Simulation summary

Fe4AlZr (Pmma, #51), 2/2 SL | PBE (remark: doubtful: it includes the strain energy of another functional's geometry) | enthalpy of formation: -0.22 eV atom⁻¹